Simulation summary

Within r²SCAN+D4, PSeCl9 (Ima2) is found to have a unit cell volume (Z = 8) of 2326 Å³.

BiPuO4 (R-3m) was studied in hybrid DFT (HSE06), where its cell volume (hexagonal axes, Z = 3) equals 237.2 Å³.

Within PET-OMat-S (machine-learned potential), La6AsPSe4 (C2/m) is found to have a conventional cell volume (Z = 2) of 684.4 Å³.

Within DFT (r2SCAN), ordered Ga0.125Al0.875As (Pmm2) is found to have a unit-cell volume of 365.7 Å³ and a number of atoms in the cell of 16.

Within DFT (r2SCAN), Cu6InSb (P-6m2) is found to have a conventional cell volume (Z = 1) of 113.1 Å³.

TiTaFeIr (F-43m) was studied in DFT (r2SCAN), where its unit cell volume (16 atoms) equals 238.3 Å³ and its volume per atom equals 14.89 Å³.

Within r²SCAN+rVV10, zirconium silicon sulfide (P4/nmm) is found to have a cell volume V of 101.8 Å³ and a number of formula units Z of 2.

Within DFT (r2SCAN), Ti6V7C12 (R-3) is found to have a cell volume (hexagonal axes, Z = 3) of 731.2 Å³.

Sc2Ti2O7 (C2/m) was studied in LDA+U, where its conventional cell volume (22 atoms) equals 284.2 Å³ and its volume per atom equals 12.92 Å³.

Within PET-OMat-S (machine-learned potential), CsCl-type TiRh is found to have a unit cell volume of 29.98 Å³, a number of atoms in the cell of 2 and a volume per atom of 14.99 Å³.

Within r²SCAN+rVV10, Pb3Br5Cl (C2/m) is found to have a cell volume V of 1317 Å³ and a number of atoms in the cell of 36.

Cu3SbTe3S (R3m) was studied in hybrid DFT (HSE06), where its unit cell volume (hexagonal axes) equals 618.7 Å³, its number of atoms in the cell equals 24 and its volume per atom equals 25.78 Å³.

Within DFT (PBEsol), MgRh2Cd (Fm-3m) is found to have a conventional cell volume of 245.9 Å³ and a number of formula units Z of 4.

cubic perovskite CsCdF3 (Pm-3m) was studied in PBEsol+D3, where its unit cell volume equals 87.91 Å³ and its number of atoms in the cell equals 5.

InGa3AsSb3 (Pmm2) was studied in DFT (PBEsol), where its unit-cell volume equals 227.7 Å³ and its number of formula units Z equals 1.

Within DFT (r2SCAN), CrFe2Si (I4/mmm) (remark: doubtful) is found to have a volume of the conventional unit cell of 85.84 Å³ and a number of atoms in the cell of 8.